Simulation summary

* OsScGe [P-62m]: PBEsol+SOC electron phonon coupling lambda 0.37, three lowest branches share of lambda 26 %, superconducting temperature 0.16 K, superconducting temperature anisotropic 0.34 K, superconducting temperature by McMillan's formula 0.18 K, superconducting temperature by Allen and Dynes formula 0.19 K
* hexagonal tantalum disilicide: PBEsol+SOC electron phonon coupling lambda 0.40, three lowest branches share of lambda 30 %, superconducting temperature 0.44 K, superconducting temperature anisotropic 0.46 K, superconducting temperature by McMillan's formula 0.52 K, superconducting temperature by Allen and Dynes formula 0.52 K; vs observed: superconducting temperature 0.353 K